| Crystal | Space group | Functional | Result |
|---|---|---|---|
| tetragonal CoNiP | P4/nmm | DFT (PBEsol) | cell volume 63.28 Å³; number of formula units Z 2 |
| InBN2 | P-4m2 | SevenNet-l3i5+D3(BJ) (machine-learned potential) | cell volume 40.44 Å³; number of formula units Z 1 |
| hexagonal Nb$_3$MnP$_4$ | P$\bar{6}$m2 | r2SCAN+rVV10 | volume of the unit cell (Z = 2) 249.9 Å³ |
| triclinic Rb$_2$LiInBr$_2$Cl$_4$ | P$\bar{1}$ | MACE-MPA-0 (machine-learned potential) | cell volume V 313.1 Å³; number of atoms in the cell 10 |
| monoclinic BiAlO$_3$ | P2$_1$/m | r2SCAN+D3(BJ) | unit cell volume (Z = 2) 128.8 Å³ |
| monoclinic Zr$_2$TiSe$_4$Te$_2$ | C2/m | rVV10 | conventional cell volume (18 atoms) 484.9 Å³ |
| rhombohedral B$_7$NAs$_6$ | R3 | GFN1-xTB (tight binding) | unit-cell volume (hexagonal axes, Z = 3) 497.5 Å³; volume per atom 11.84 Å³ |
| monoclinic Na$_3$Sc$_2$MoO$_6$ | C2/m | r2SCAN+U | unit-cell volume (24 atoms) 279.8 Å³; volume per atom 11.66 Å³ |
| orthorhombic V$_2$Pd | Fmmm | DFT (r2SCAN) | cell volume 165.0 Å³; number of formula units Z 4 |
| Mg7V5O12 | Cm | r2SCAN+U | unit cell volume (Z = 2) 462.2 Å³ |
| tetragonal Fe$_2$PtPd$_9$ | P4/mmm | DFT (PBEsol) | volume of the conventional unit cell (Z = 1) 170.4 Å³ |
| orthorhombic Fe$_5$As | Cmmm | DFT (PBEsol) | conventional cell volume (Z = 2) 134.3 Å³ |
| trigonal SrCa$_2$N$_2$ | P$\bar{3}$m1 | vdW-DF3-opt2 | cell volume (5 atoms) 91.43 Å³ |
| Sc2MnNbO7 | Cm | DFT (r2SCAN) | unit-cell volume 296.6 Å³; number of atoms in the cell 22; volume per atom 13.48 Å³ |
| KTaMo2O9 | Cm | DFT (r2SCAN) | unit cell volume 380.1 Å³; number of formula units Z 2; volume per atom 14.62 Å³ |
| cubic PdBe$_5$ | F$\bar{4}$3m | DFT (r2SCAN) | cell volume V 213.4 Å³; number of atoms in the cell 24 |
| Mg4AlNbO8 | F-43m | DFT (r2SCAN) | cell volume 581.8 Å³; number of atoms in the cell 56 |
| orthorhombic KBaRu₂O₆ | Pmmm, #47 | MACE-MPA-0 (machine-learned potential) | unit-cell volume 129.0 Å³; number of atoms in the cell 10 |
| ZrTiO4 | Pmma | rigid-ion Morse (force field) | cell volume V 155.7 Å³; number of atoms in the cell 12 |
| cubic CrIr$_2$Ge | Fm$\bar{3}$m | TM | unit cell volume 221.8 Å³; number of atoms in the cell 16 |
| orthorhombic Lu$_2$RhSn$_6$ | Cmmm | DFT (r2SCAN) | volume of the conventional unit cell (18 atoms) 430.4 Å³ |
| rhombohedral Fe$_2$PtNi | R$\bar{3}$m | DFT (PBEsol) | unit-cell volume (hexagonal axes) 148.1 Å³; number of atoms in the cell 12 |
| tetragonal Ga$_4$SbAs$_2$P | P$\bar{4}$2m | DFT (LDA) | unit-cell volume 183.0 Å³; number of formula units Z 1 |
| B2 NiMn | - | MEAM (force field) | unit cell volume (2 atoms) 23.36 Å³ |
| trigonal SnGe$_4$Si | P3m1 | DFT (PBE) | unit cell volume (6 atoms) 151.3 Å³ |
| cubic NdGa$_3$ | Pm$\bar{3}$m | DFT (PBEsol) | conventional cell volume 77.13 Å³; number of formula units Z 1 |
| orthorhombic Nb$_3$Hf$_2$VGeSi$_2$ | Amm2 | DFT (r2SCAN) | cell volume V (18 atoms) 303.9 Å³; volume per atom 16.88 Å³ |
| tetragonal Ga₂AlBi₃ | I4̄m2, #119 | MACE-MPA-0 (machine-learned potential) | unit-cell volume (Z = 2) 392.8 Å³ |
| monoclinic La$_4$Mg$_5$Co$_2$ | P2/m | DFT (r2SCAN) | cell volume 296.8 Å³; number of atoms in the cell 11; volume per atom 26.98 Å³ |
| Cs2PbF6 | Fm-3m | DFT (r2SCAN) | cell volume 783.4 Å³; number of formula units Z 4; volume per atom 21.76 Å³ |
| HgMg3Se4 | Amm2 | DFT (PBEsol) | volume of the unit cell 429.1 Å³; number of atoms in the cell 16 |
| C24H44N2O4 | P-1 | r2SCAN+rVV10 | unit-cell volume (74 atoms) 588.3 Å³ |